{"formula": "9R-cesium nickel trifluoride", "xc": "r2SCAN+U", "one-dimensional rms displacement of Cs atoms at 298 K [angstrom]": 0.115, "one-dimensional rms displacement of Ni atoms at 298 K [angstrom]": 0.088, "one-dimensional rms displacement of F atoms at 298 K [angstrom]": 0.111}
{"formula": "cubic TiRuRhAl", "sg": "F-43m", "xc": "DFT-r2SCAN", "one-dimensional rms displacement of Ti atoms at 298 K [angstrom]": 0.057, "one-dimensional rms displacement of Ru atoms at 298 K [angstrom]": 0.052, "one-dimensional rms displacement of Rh atoms at 298 K [angstrom]": 0.053, "one-dimensional rms displacement of Al atoms at 298 K [angstrom]": 0.064}
{"formula": "rhombohedral Zn₂Sc₂O₅", "sg": "R3m", "xc": "DFT-r2SCAN", "one-dimensional rms displacement of Zn atoms at 298 K [angstrom]": 0.084, "one-dimensional rms displacement of Sc atoms at 298 K [angstrom]": 0.077, "one-dimensional rms displacement of O atoms at 298 K [angstrom]": 0.081}
{"formula": "CaTiTeO6", "sg": "P-31c", "xc": "DFT-r2SCAN", "one-dimensional rms displacement of Ca atoms at 298 K [angstrom]": 0.087, "one-dimensional rms displacement of Ti atoms at 298 K [angstrom]": 0.080, "one-dimensional rms displacement of Te atoms at 298 K [angstrom]": 0.066, "one-dimensional rms displacement of O atoms at 298 K [angstrom]": 0.085}
{"formula": "hexagonal FeInO₃", "xc": "r2SCAN+U", "one-dimensional rms displacement of Fe atoms at 298 K [angstrom]": 0.064, "one-dimensional rms displacement of In atoms at 298 K [angstrom]": 0.067, "one-dimensional rms displacement of O atoms at 298 K [angstrom]": 0.074}
{"formula": "orthorhombic Na₄BaCl₆", "sg": "Cmcm", "xc": "r2SCAN+rVV10", "one-dimensional rms displacement of Na atoms at 298 K [angstrom]": 0.143, "one-dimensional rms displacement of Ba atoms at 298 K [angstrom]": 0.131, "one-dimensional rms displacement of Cl atoms at 298 K [angstrom]": 0.133}
{"formula": "rhombohedral Sr₅Al₉", "sg": "R-3m", "xc": "DFT-r2SCAN", "one-dimensional rms displacement of Sr atoms at 298 K [angstrom]": 0.103, "one-dimensional rms displacement of Al atoms at 298 K [angstrom]": 0.099}
{"formula": "orthorhombic calcium hydride", "xc": "DFT-r2SCAN", "one-dimensional rms displacement of Ca atoms at 298 K [angstrom]": 0.090, "one-dimensional rms displacement of H atoms at 298 K [angstrom]": 0.157}
{"formula": "monoclinic SrNiSi₂O₆", "sg": "C2/c", "xc": "r2SCAN+U", "one-dimensional rms displacement of Sr atoms at 298 K [angstrom]": 0.082, "one-dimensional rms displacement of Ni atoms at 298 K [angstrom]": 0.068, "one-dimensional rms displacement of Si atoms at 298 K [angstrom]": 0.062, "one-dimensional rms displacement of O atoms at 298 K [angstrom]": 0.079}
{"formula": "CaCrO4", "sg": "I41/a", "xc": "DFT-r2SCAN", "one-dimensional rms displacement of Ca atoms at 298 K [angstrom]": 0.091, "one-dimensional rms displacement of Cr atoms at 298 K [angstrom]": 0.076, "one-dimensional rms displacement of O atoms at 298 K [angstrom]": 0.100}
{"formula": "trigonal KLiHfF₆", "sg": "P-31c", "xc": "DFT-r2SCAN", "one-dimensional rms displacement of K atoms at 298 K [angstrom]": 0.156, "one-dimensional rms displacement of Li atoms at 298 K [angstrom]": 0.166, "one-dimensional rms displacement of Hf atoms at 298 K [angstrom]": 0.130, "one-dimensional rms displacement of F atoms at 298 K [angstrom]": 0.169}
{"formula": "orthorhombic ErRhSi", "sg": "Pnma", "xc": "DFT-r2SCAN", "one-dimensional rms displacement of Er atoms at 298 K [angstrom]": 0.074, "one-dimensional rms displacement of Rh atoms at 298 K [angstrom]": 0.071, "one-dimensional rms displacement of Si atoms at 298 K [angstrom]": 0.076}
{"formula": "K2NiF4-type C2S", "xc": "DFT-r2SCAN", "one-dimensional rms displacement of Ca atoms at 298 K [angstrom]": 0.068, "one-dimensional rms displacement of Si atoms at 298 K [angstrom]": 0.053, "one-dimensional rms displacement of O atoms at 298 K [angstrom]": 0.071}
{"formula": "orthorhombic ordered Sn₀.₇₅Ge₀.₂₅O₂", "sg": "Immm", "xc": "DFT-r2SCAN", "one-dimensional rms displacement of Sn atoms at 298 K [angstrom]": 0.054, "one-dimensional rms displacement of Ge atoms at 298 K [angstrom]": 0.056, "one-dimensional rms displacement of O atoms at 298 K [angstrom]": 0.072}
{"formula": "triclinic Na₂CrTi₂Se₆", "sg": "P-1", "xc": "DFT-r2SCAN", "one-dimensional rms displacement of Na atoms at 298 K [angstrom]": 0.145, "one-dimensional rms displacement of Cr atoms at 298 K [angstrom]": 0.092, "one-dimensional rms displacement of Ti atoms at 298 K [angstrom]": 0.108, "one-dimensional rms displacement of Se atoms at 298 K [angstrom]": 0.097}
{"formula": "monoclinic Ag₂NiMnO₄", "sg": "P2/m", "xc": "r2SCAN+U", "one-dimensional rms displacement of Ag atoms at 298 K [angstrom]": 0.089, "one-dimensional rms displacement of Ni atoms at 298 K [angstrom]": 0.071, "one-dimensional rms displacement of Mn atoms at 298 K [angstrom]": 0.063, "one-dimensional rms displacement of O atoms at 298 K [angstrom]": 0.076}
{"formula": "monoclinic Rb₃BP₂", "sg": "C2/c", "xc": "r2SCAN+rVV10", "one-dimensional rms displacement of Rb atoms at 298 K [angstrom]": 0.169, "one-dimensional rms displacement of B atoms at 298 K [angstrom]": 0.133, "one-dimensional rms displacement of P atoms at 298 K [angstrom]": 0.158}
{"formula": "trigonal YbZn₂P₂", "sg": "P-3m1", "xc": "DFT-r2SCAN", "one-dimensional rms displacement of Yb atoms at 298 K [angstrom]": 0.084, "one-dimensional rms displacement of Zn atoms at 298 K [angstrom]": 0.096, "one-dimensional rms displacement of P atoms at 298 K [angstrom]": 0.080}
{"formula": "AuAlS2", "sg": "R-3m", "xc": "DFT-r2SCAN", "one-dimensional rms displacement of Au atoms at 298 K [angstrom]": 0.123, "one-dimensional rms displacement of Al atoms at 298 K [angstrom]": 0.087, "one-dimensional rms displacement of S atoms at 298 K [angstrom]": 0.081}
{"formula": "YGe3", "sg": "Cmcm", "xc": "DFT-r2SCAN", "one-dimensional rms displacement of Y atoms at 298 K [angstrom]": 0.073, "one-dimensional rms displacement of Ge atoms at 298 K [angstrom]": 0.092}
{"formula": "Ag3VSe2S2", "sg": "Cmm2", "xc": "r2SCAN+rVV10", "one-dimensional rms displacement of Ag atoms at 298 K [angstrom]": 0.196, "one-dimensional rms displacement of V atoms at 298 K [angstrom]": 0.121, "one-dimensional rms displacement of Se atoms at 298 K [angstrom]": 0.160, "one-dimensional rms displacement of S atoms at 298 K [angstrom]": 0.155}
{"formula": "CrB-type HfAl", "sg": "Cmcm", "xc": "DFT-r2SCAN", "one-dimensional rms displacement of Hf atoms at 298 K [angstrom]": 0.068, "one-dimensional rms displacement of Al atoms at 298 K [angstrom]": 0.078}
{"formula": "orthorhombic NaTmGeO₄", "sg": "Pnma", "xc": "DFT-r2SCAN", "one-dimensional rms displacement of Na atoms at 298 K [angstrom]": 0.108, "one-dimensional rms displacement of Tm atoms at 298 K [angstrom]": 0.067, "one-dimensional rms displacement of Ge atoms at 298 K [angstrom]": 0.068, "one-dimensional rms displacement of O atoms at 298 K [angstrom]": 0.086}
{"formula": "tetragonal niobium(V) oxybromide", "sg": "P-42₁m", "xc": "r2SCAN+rVV10", "one-dimensional rms displacement of Nb atoms at 298 K [angstrom]": 0.112, "one-dimensional rms displacement of O atoms at 298 K [angstrom]": 0.127, "one-dimensional rms displacement of Br atoms at 298 K [angstrom]": 0.142}